PBEsol run on TiIr (Cmmm) finished: cell volume = 116.6 Å³, number of formula units Z = 4
PBEsol run on Ga3IrLa (I4mm) finished: unit cell volume (Z = 2) = 194.1 Å³
MACE-MPA-0 (machine-learned potential) run on PZT 50/50 (P4mm) (remark: doubtful: it relaxed to a cell whose proportions differ from the given one's by over 8%) finished: unit cell volume = 146.8 Å³, number of atoms in the cell = 10
PBEsol run on CGe2Mn2Zr2 (I4/mmm) finished: cell volume V = 197.2 Å³, number of atoms in the cell = 14, volume per atom = 14.09 Å³
PBEsol run on M-YTaO4 (C2/c) finished: unit cell volume (Z = 4) = 289.8 Å³, volume per atom = 12.08 Å³
r2SCAN0 run on PRbSe6 (Pca21) finished: unit cell volume = 979.5 Å³, number of atoms in the cell = 32
r²SCAN run on AsCo4Ge3 (Pmn21) finished: unit cell volume = 208.3 Å³, number of atoms in the cell = 16, volume per atom = 13.02 Å³
PBEsol run on CsI4K2Rb (P2/m) finished: volume of the unit cell (8 atoms) = 379.4 Å³, volume per atom = 47.42 Å³
PBE run on C3HfNbTa (I4mm) finished: cell volume V = 139.6 Å³, number of atoms in the cell = 12
SG4 run on TiGaAl (I41/amd) finished: conventional cell volume (24 atoms) = 369.4 Å³
PBEsol run on HfTi2SiO8 (Pm) finished: conventional cell volume = 122.7 Å³, number of atoms in the cell = 12, volume per atom = 10.23 Å³
r²SCAN run on Ag2CaLa2 (P4/mbm) finished: conventional cell volume = 303.2 Å³, number of atoms in the cell = 10
PET-OMat-S (machine-learned potential) run on TiSiC2 (R3m) finished: conventional cell volume (hexagonal axes) = 143.2 Å³, number of atoms in the cell = 12
vdW-DF3-opt1 run on Ca2GaZn (Fm-3m) finished: cell volume (16 atoms) = 372.4 Å³
HSE06 run on Lu2NBi (P4/nmm) finished: volume of the conventional unit cell = 176.2 Å³, number of formula units Z = 2
r²SCAN run on Ca3NiN (Cmcm) finished: unit cell volume (20 atoms) = 420.6 Å³